r²SCAN+rVV10 run on HfBaSeS2 (space group P4/mmm) finished: elastic constant C11 = 167 GPa, elastic constant C12 = 45.2 GPa, elastic constant C13 = 33.9 GPa, elastic constant C33 = 150 GPa, elastic constant C44 = 33.4 GPa, elastic constant C66 = 42.5 GPa
r²SCAN run on VCa6N5 (space group P63/mcm), temp. 300 K finished: median phonon MFP for thermal transport = 9.1 nm, κ-weighted median phonon speed = 3.6 km s⁻¹, κ-weighted median phonon relaxation time = 2.2 ps
r²SCAN run on InTiFe2 (space group P4/mmm) finished: enthalpy of formation = 0.02 eV/atom
GGA-PBEsol run on BeMnO2 (space group I-42d) (remark: not the ground state) finished: enthalpy of formation = -1.95 eV/atom
r²SCAN run on Ti2PdPt5 (space group Pbam) finished: absolute value of eQV_zz/h at the palladium nucleus = 93.2 MHz, highest zero-field quadrupole resonance frequency of the Pd nuclei = 27.9 MHz
r²SCAN run on In2PtNi3Y2 (space group P3m1) finished: enthalpy of formation = -0.57 eV/atom
r²SCAN+rVV10 run on SbSCl9 (space group C2/m) finished: electron mass parallel to the b-axis = 0.61 m_0, effective electron mass at 2° to the c direction = 0.80 m_0, conduction-band effective mass 2° off the bc-plane normal = 1.2 m_0
r²SCAN run on Mg2BaGe2 (space group I4/mmm), Ge–Mg antisite pair, charge: 0 finished: site-exchange energy for two neighboring atoms = 1.98 eV
r²SCAN run on Zn2Au8Mg (space group C2/m) finished: R(450 nm) = 59 %, R(550 nm) = 70 %, R(633 nm) = 78 %, R(650 nm) = 80 %
GGA-PBEsol run on TiBaAs2 (space group P63/mmc) finished: density of states N(E) averaged over approximately EF ± 0.2 eV = 0.287 states/eV per atom
PBEsol+DMFT at 600 K with a fixed double counting run on Cr3TeSe2 (space group Cmcm) finished: magnetic-ion character at the poorer band edge in DMFT, set to 0 if gapless or if a wide band determines the gap = 0.00 %, DMFT average long-lived local moment per Cr atom = 4.02 Bohr magnetons
r²SCAN shifted to the HSE06 gap run on SnAsO4F (space group Pnma) finished: absorption threshold for vertical transitions at α = 1 μm⁻¹ = 4.97 eV, calculated energy difference ΔE (absorption onset minus band gap) = 0.81 eV, absorption threshold for vertical transitions at α = 10 μm⁻¹ = 5.69 eV, direct optical absorption coefficient α at λ = 589 nm = 0.00 per μm, photovoltaic efficiency limit of a 0.5 μm film from direct optical transitions = 0.0 %
HSE12s run on Rh11MoTi4 (space group Ama2), distant dopant pair finished: density of states N(E) averaged over approximately EF ± 0.4 eV = 0.621 states/eV per atom
PET-OMat-S (machine-learned potential) run on Hg4CdS2Se3 (space group Imm2), neutral Hg vacancy defect (site 1 of 4), 30-atom supercell, referenced to the pure elements finished: defect formation enthalpy ΔHf = 2.16 eV
r²SCAN run on FeWB2 (space group Amm2) finished: W 5d partial density of states at the Fermi level per eV per W atom = 0.61, Fe 3d partial density of states at the Fermi level per eV per Fe atom = 0.80, B 2p partial density of states at the Fermi level per eV per B atom = 0.089
r²SCAN+rVV10 run on ZrUFrTe5 (space group Pmma) finished: volume magnetization μ0M = 0.091 T, Fermi-level spin polarization = 48 %
r²SCAN+rVV10 with HSE06 band edges run on Imma Zn2SnO4(101) [spinel (111)] on I-42d MgSiAs2(100) finished: ΔEv (film relative to the substrate) = -2.59 eV, ΔEc (film relative to the substrate) = -1.53 eV
r²SCAN run on Al3Co2Mn (space group P4/mmm) finished: bulk modulus B0 = 131 GPa
HSE06 with spin-orbit coupling where it matters, at 300 K run on Zn2CdMgTe4 (space group I-42m), carriers: both finished: electron density-of-states effective mass (HSE06) = 0.14 m_0, HSE06 density-of-states hole mass mdh = 0.60 m_0
r²SCAN run on Rb3As5O9 (space group P31m) finished: atomic volume = 20.8 A^3/atom
r²SCAN run on BaHfRuO6 (space group P312) finished: atomic volume = 15.7 A^3/atom
r²SCAN run on Ca3Ni4B4N3 (space group I4/mmm) finished: Bader volume averaged over Ca sites = 11.5 Å3, Bader volume averaged over Ni sites = 12.4 Å3, Bader volume averaged over B sites = 6.5 Å3, Bader volume averaged over N sites = 15.3 Å3
r²SCAN run on AuBa4O (space group P21/m) finished: E above hull = 24 meV per atom, energy of cohesion = 3.59 eV/atom, crystal density = 4.47 g/cc, formation energy per atom including spin-orbit coupling = -1.181 eV/atom
r²SCAN run on Ga4Mn (1 1 0) surface (space group Im-3m), top layer a half-occupied layer of Ga, then MnGa2 finished: outward shift δz of outer Ga atoms with respect to mid-slab = -0.12 angstrom